Calculated properties

Formula & Space group & Functional & Real part of the dielectric constant at a wavelength of 633 nm & Imaginary part of the relative permittivity at 633 nm \\
\hline
CuGaV$_{2}$ & Pmmm & DFT (r2SCAN) & 13 & 26 \\